DFT results

Crystal	Symmetry	Theory	Result
alpha-GeTe	R3m	PET-OMAD-S (machine-learned potential)	volume of the unit cell (hexagonal axes) 156.6 Å³; number of atoms in the cell 6
rhombohedral Zr3Si3N8	R-3m, No. 166	DFT (LDA)	volume of the unit cell (hexagonal axes) 453.7 Å³; number of formula units Z 3
Ca2CuZnO4	P4/mmm	DFT-PBEsol	volume of the unit cell 115.3 Å³; number of formula units Z 1; volume per atom 14.42 Å³
monoclinic K3TiS4	C2/m, No. 12	r²SCAN+rVV10	volume of the unit cell 945.3 Å³; number of atoms in the cell 32
AgAu2Ge2Si3P6	I-42m	DFT-r2SCAN	volume of the unit cell 1054 Å³; number of atoms in the cell 56
tetragonal Ba3Sr12Mg	P4/mmm, No. 123	DFT-r2SCAN	volume of the unit cell 892.8 Å³; number of formula units Z 1
tetragonal HfRhPtZn	I-4m2, No. 119	DFT-PBEsol	volume of the unit cell 122.9 Å³; number of atoms in the cell 8
MoAs2	P63/mmc	HSE12s	volume of the unit cell 111.1 Å³; number of atoms in the cell 6
CuBe3AlO5	R3m	r²SCAN+U	volume of the unit cell (hexagonal axes, Z = 3) 240.3 Å³
MoWS4	P-6m2	PET-MAD-S 1.6+D3(BJ) (machine-learned potential)	volume of the unit cell 107.4 Å³; number of atoms in the cell 6
tetragonal titanium nitride fluoride	P4/nmm, No. 129	r²SCAN+D4	volume of the unit cell (6 atoms) 60.24 Å³
hexagonal GaTaW11Se6S18	P63/mcm, No. 193	r²SCAN+rVV10	volume of the unit cell (Z = 2) 1487 Å³; volume per atom 20.09 Å³